HSE06 run on Ag1 As1 O5 Sn1 (C2/c, no. 15), Mn substitutional on Sn (remark: further charges may be stable) finished: ε(0/-) − Ev = 0.70 eV, Ec − ε(0/-) = 1.60 eV
r²SCAN run on Au2 La1 O4 (C2/c, no. 15) finished: E above hull = 56 meV per atom, cohesive energy per atom = 4.64 eV/atom, mass per unit volume = 10.04 g/cc, ΔEf with SOC = -1.493 eV/atom